hexagonal Mg4Pd2GaAl (space group P-62m) | MS-B86bl (remark: doubtful: it includes the strain energy of another functional's geometry) | configurational energy (P-6m2 ordering taken as zero): -2.639 meV atom⁻¹